LaMgAgAl (F-43m) by r2SCAN (remark: metallic, and in good metals electrons carry most of the heat) -> K/G 2.36, longitudinal wave velocity 4.14 km/s, transverse sound velocity 2.15 km/s, average sound velocity 2.41 km/s, T_D 251 K, minimum lattice thermal conductivity κ_min 0.57 W/m-K
Zr2CuSn intermetallic (P4/mmm), same cell size and shape as Ti2CuSn by r2SCAN (remark: doubtful) -> mean Fermi velocity ⟨v_F⟩ 3.628 10⁵ m/s
La3RhCu2In3 intermetallic (P-62m) by r2SCAN -> real permittivity ε′ at 633 nm 0.23, ε_2 at 633 nm 22
CaYSeS (R3m) by r2SCAN -> shortest Y–S bond length 2.79 angstrom, shortest Ca–S bond length 2.82 angstrom, shortest Y–Se bond length 2.89 angstrom
calcium magnesium germanide CaMgGe (Pnma), (001)-oriented surface, 12.4 Å thick film by HSE06 -> E_vac − E_CBM 2.35 eV
nickel platinum rhodium oxide NiPtRh2O6 (R3), temperature: 300 by Boltzmann equation in r²SCAN+U (remark: without scattering by spins) -> average κ_lat (r2SCAN+U, 300 K) 36.6 W/m-K, smallest principal value of the lattice thermal conductivity tensor at 300 K from the Boltzmann transport equation with r²SCAN+U 35.22 W/m-K, ratio of maximum to minimum directional lattice thermal conductivity at 300 K from the Boltzmann transport equation with r2SCAN+U 1.06
NiCuAuZn intermetallic (Pmmm) by r2SCAN -> interband part of Im ε(ω) at a photon energy of 0.5 eV 36, interband part of Im ε(ω) at a photon energy of 0.75 eV 40, interband part of Im ε(ω) at a photon energy of 1 eV 38, interband part of Im ε(ω) at a photon energy of 1.25 eV 32, interband part of Im ε(ω) at a photon energy of 1.5 eV 26, interband part of Im ε(ω) at a photon energy of 2 eV 23
YCu2ScO4 (P-3m1) by r2SCAN -> per cent change in a-axis length for a unit-cell volume change of 1 per cent 0.43, relative change in cell parameter c (%) for a relative volume change of 1% 0.13